Calculated properties

1. KLaSi(CN2)4 in P2_12_12, No. 18: r²SCAN+rVV10 with the gap of HSE06, with independent particles max. principal optical refractive index extrapolated to zero photon energy 2.01, single-oscillator energy E_0 8.0 eV